First-principles data

With r2SCAN+DMFT at 600 K with a fixed double counting, paramagnetic, we obtain for Nb2VTe4 (No. 11) (double counting: fixed, bands: r2scan, kelvin: 600) a gap in the paramagnetic DMFT spectral function of 0.0 eV, a largest persistent on-site moment along one axis in the paramagnetic DMFT solution of 2.17 Bohr magnetons and a largest instantaneous local magnetic moment along one axis from DMFT of 2.65 Bohr magnetons.
With r2SCAN+DMFT at 600 K with a fixed double counting, paramagnetic, we obtain for Ti4SiC2 (P63/mmc) (double counting: fixed, bands: r2scan, kelvin: 600) a gap in the paramagnetic DMFT spectral function of 0.0 eV, a DMFT mass enhancement of 1.13, a DMFT persistent local moment of 0.11 Bohr magnetons and a DMFT instantaneous local magnetic moment of 1.556 Bohr magnetons.
With r2SCAN+DMFT at 600 K with a fixed double counting, paramagnetic, we obtain for HfMn4P2 (No. 136) (double counting: fixed, bands: r2scan, kelvin: 600) a gap in the paramagnetic DMFT spectral function of 0.0 eV, a largest persistent on-site moment along one axis in the paramagnetic DMFT solution of 0.60 Bohr magnetons and a largest instantaneous local magnetic moment along one axis from DMFT of 2.07 Bohr magnetons.
With r2SCAN+DMFT at 600 K with a fixed double counting, paramagnetic, we obtain for C15b Laves phase CaMgNi4 a gap in the paramagnetic DMFT spectral function of 0.0 eV, a DMFT mass enhancement of 1.47, a γ per formula unit (DMFT) of 23.0 mJ/(mol K²), a largest instantaneous local magnetic moment along one axis from DMFT of 0.94 Bohr magnetons and a largest persistent on-site moment along one axis in the paramagnetic DMFT solution of 0.12 Bohr magnetons.
With PBEsol+DMFT at 600 K with a fixed double counting, paramagnetic, we obtain for YSc5Fe10Be2 (No. 44) (double counting: fixed, bands: pbesol, kelvin: 600) a gap in the paramagnetic DMFT spectral function of 0.0 eV, a DMFT mass enhancement of 2.22, a γ per formula unit (DMFT) of 138.2 mJ/(mol K²), a largest persistent on-site moment along one axis in the paramagnetic DMFT solution of 1.15 Bohr magnetons and a largest instantaneous local magnetic moment along one axis from DMFT of 2.10 Bohr magnetons.
Calculations on ZrCo4In (No. 216) (double counting: fixed, bands: pbesol, kelvin: 600) with PBEsol+DMFT at 600 K with a fixed double counting, paramagnetic yield a gap in the paramagnetic DMFT spectral function of 0.0 eV, a DMFT mass enhancement of 1.70, a γ per formula unit (DMFT) of 36.7 mJ/(mol K²), a largest persistent on-site moment along one axis in the paramagnetic DMFT solution of 0.44 Bohr magnetons and a largest instantaneous local magnetic moment along one axis from DMFT of 1.51 Bohr magnetons.
Calculations on Ni3PdH (No. 221) (double counting: fixed, kelvin: 600) with PBEsol+DMFT at 600 K with a fixed double counting, paramagnetic yield a gap in the paramagnetic DMFT spectral function of 0.0 eV, a DMFT mass enhancement of 2.00, a γ per formula unit (DMFT) of 38.7 mJ/(mol K²), a largest persistent on-site moment along one axis in the paramagnetic DMFT solution of 0.30 Bohr magnetons and a largest instantaneous local magnetic moment along one axis from DMFT of 1.02 Bohr magnetons.
With PBEsol+DMFT at 600 K with a fixed double counting, paramagnetic, we obtain for LiNi (No. 187) (double counting: fixed, bands: pbesol, kelvin: 600) a gap in the paramagnetic DMFT spectral function of 0.0 eV, a DMFT mass enhancement of 1.61, a γ per formula unit (DMFT) of 4.4 mJ/(mol K²), a largest persistent on-site moment along one axis in the paramagnetic DMFT solution of 0.12 Bohr magnetons and a largest instantaneous local magnetic moment along one axis from DMFT of 0.97 Bohr magnetons.
Calculations on Co6RhPt (Pmma) with PBEsol+DMFT at 600 K with a fixed double counting, paramagnetic yield a gap in the paramagnetic DMFT spectral function of 0.0 eV, a DMFT mass enhancement of 2.10, a γ per formula unit (DMFT) of 121.2 mJ/(mol K²), a largest instantaneous local magnetic moment along one axis from DMFT of 1.67 Bohr magnetons and a largest persistent on-site moment along one axis in the paramagnetic DMFT solution of 0.90 Bohr magnetons.
With PBEsol+DMFT at 600 K with a fixed double counting, paramagnetic, we obtain for Ti4GaC3 (P63/mmc) a gap in the paramagnetic DMFT spectral function of 0.0 eV, a DMFT mass enhancement of 1.11, a γ per formula unit (DMFT) of 4.8 mJ/(mol K²), a largest instantaneous local magnetic moment along one axis from DMFT of 1.52 Bohr magnetons and a largest persistent on-site moment along one axis in the paramagnetic DMFT solution of 0.05 Bohr magnetons.
Calculations on NbFe6Al5 (No. 10) (double counting: fixed, bands: pbesol, kelvin: 600) with PBEsol+DMFT at 600 K with a fixed double counting, paramagnetic yield a gap in the paramagnetic DMFT spectral function of 0.0 eV, a DMFT mass enhancement of 2.10, a γ per formula unit (DMFT) of 70.4 mJ/(mol K²), a largest persistent on-site moment along one axis in the paramagnetic DMFT solution of 0.85 Bohr magnetons and a largest instantaneous local magnetic moment along one axis from DMFT of 1.89 Bohr magnetons.
With r2SCAN+DMFT at 600 K with a fixed double counting, paramagnetic, we obtain for NiPd4Cu3 (No. 229) (double counting: fixed, bands: r2scan, kelvin: 600) a gap in the paramagnetic DMFT spectral function of 0.0 eV, a largest persistent on-site moment along one axis in the paramagnetic DMFT solution of 0.50 Bohr magnetons and a largest instantaneous local magnetic moment along one axis from DMFT of 1.04 Bohr magnetons.
With r2SCAN+DMFT at 600 K with a fixed double counting, paramagnetic, we obtain for CrZrSe4 (No. 156) (double counting: fixed, kelvin: 600) a gap in the paramagnetic DMFT spectral function of 0.0 eV, a largest persistent on-site moment along one axis in the paramagnetic DMFT solution of 2.50 Bohr magnetons and a largest instantaneous local magnetic moment along one axis from DMFT of 2.95 Bohr magnetons.
Calculations on TiTa5C3 (No. 12) with r2SCAN+DMFT at 600 K with a fixed double counting, paramagnetic yield a gap in the paramagnetic DMFT spectral function of 0.0 eV, a DMFT mass enhancement of 1.03, a largest instantaneous local magnetic moment along one axis from DMFT of 1.54 Bohr magnetons and a largest persistent on-site moment along one axis in the paramagnetic DMFT solution of 0.08 Bohr magnetons.
With r2SCAN+DMFT at 600 K with a fixed double counting, paramagnetic, we obtain for Ta5Mo11 (Pm) a gap in the paramagnetic DMFT spectral function of 0.0 eV, a DMFT mass enhancement of 1.05, a γ per formula unit (DMFT) of 17.5 mJ/(mol K²), a DMFT instantaneous local magnetic moment of 1.731 Bohr magnetons and a DMFT persistent local moment of 0.08 Bohr magnetons.
With r2SCAN+DMFT at 600 K, paramagnetic, we obtain for Mg5Nb3O12 (No. 161) (double counting: following, bands: r2scan, kelvin: 600) a gap in the paramagnetic DMFT spectral function of 0.0 eV, a DMFT mass enhancement of 1.35, a γ per formula unit (DMFT) of 29.9 mJ/(mol K²), a largest persistent on-site moment along one axis in the paramagnetic DMFT solution of 0.28 Bohr magnetons and a largest instantaneous local magnetic moment along one axis from DMFT of 1.38 Bohr magnetons.
With PBEsol+DMFT at 600 K with a fixed double counting, paramagnetic, we obtain for CrRu2Rh2 (No. 166) (double counting: fixed, bands: pbesol, kelvin: 600) a gap in the paramagnetic DMFT spectral function of 0.0 eV, a DMFT mass enhancement of 1.89, a γ per formula unit (DMFT) of 25.5 mJ/(mol K²), a DMFT persistent local moment of 1.71 Bohr magnetons and a DMFT instantaneous local magnetic moment of 2.73 Bohr magnetons.
With PBEsol+DMFT at 600 K with a fixed double counting, paramagnetic, we obtain for FeNi2B (No. 62) a gap in the paramagnetic DMFT spectral function of 0.0 eV, a largest instantaneous local magnetic moment along one axis from DMFT of 2.41 Bohr magnetons and a largest persistent on-site moment along one axis in the paramagnetic DMFT solution of 1.95 Bohr magnetons.
With r2SCAN+DMFT at 600 K with a fixed double counting, paramagnetic, we obtain for Mn8Al9Ge7 (No. 99) (double counting: fixed, bands: r2scan, kelvin: 600) a gap in the paramagnetic DMFT spectral function of 0.0 eV, a largest persistent on-site moment along one axis in the paramagnetic DMFT solution of 1.99 Bohr magnetons and a largest instantaneous local magnetic moment along one axis from DMFT of 2.60 Bohr magnetons.
With PBEsol+DMFT at 600 K with a fixed double counting, paramagnetic, we obtain for Cr2AsP (No. 59) (double counting: fixed, kelvin: 600) a gap in the paramagnetic DMFT spectral function of 0.0 eV, a largest persistent on-site moment along one axis in the paramagnetic DMFT solution of 2.43 Bohr magnetons and a largest instantaneous local magnetic moment along one axis from DMFT of 2.96 Bohr magnetons.
With PBEsol+DMFT at 600 K with a fixed double counting, paramagnetic, we obtain for Sc2MnCo3 (P63/mmc) (double counting: fixed, bands: pbesol, kelvin: 600) a gap in the paramagnetic DMFT spectral function of 0.0 eV, a DMFT persistent local moment of 2.11 Bohr magnetons and a DMFT instantaneous local magnetic moment of 2.79 Bohr magnetons.
Calculations on WMn3B4 (No. 6) with r2SCAN+DMFT at 600 K with a fixed double counting, paramagnetic yield a gap in the paramagnetic DMFT spectral function of 0.0 eV, a largest instantaneous local magnetic moment along one axis from DMFT of 2.37 Bohr magnetons and a largest persistent on-site moment along one axis in the paramagnetic DMFT solution of 1.55 Bohr magnetons.
Calculations on NbV2S (Cmcm) with r2SCAN+DMFT at 600 K with a fixed double counting, paramagnetic yield a gap in the paramagnetic DMFT spectral function of 0.0 eV, a DMFT mass enhancement of 1.21, a γ per formula unit (DMFT) of 10.4 mJ/(mol K²), a largest instantaneous local magnetic moment along one axis from DMFT of 1.81 Bohr magnetons and a largest persistent on-site moment along one axis in the paramagnetic DMFT solution of 0.15 Bohr magnetons.
Calculations on Mo3Fe3CH2 (Fd-3m) (double counting: fixed, bands: r2scan, kelvin: 600) with r2SCAN+DMFT at 600 K with a fixed double counting, paramagnetic yield a gap in the paramagnetic DMFT spectral function of 0.0 eV, a largest persistent on-site moment along one axis in the paramagnetic DMFT solution of 0.84 Bohr magnetons and a largest instantaneous local magnetic moment along one axis from DMFT of 2.03 Bohr magnetons.
With PBEsol+DMFT at 600 K with a fixed double counting, paramagnetic, we obtain for ZrTi2C3 (P-3m1) a gap in the paramagnetic DMFT spectral function of 0.0 eV, a DMFT mass enhancement of 1.03, a γ per formula unit (DMFT) of 2.2 mJ/(mol K²), a largest instantaneous local magnetic moment along one axis from DMFT of 1.48 Bohr magnetons and a largest persistent on-site moment along one axis in the paramagnetic DMFT solution of 0.03 Bohr magnetons.
Calculations on YMn2Si2C (No. 123) (double counting: fixed, bands: r2scan, kelvin: 600) with r2SCAN+DMFT at 600 K with a fixed double counting, paramagnetic yield a gap in the paramagnetic DMFT spectral function of 0.0 eV, a DMFT persistent local moment of 0.55 Bohr magnetons and a DMFT instantaneous local magnetic moment of 1.94 Bohr magnetons.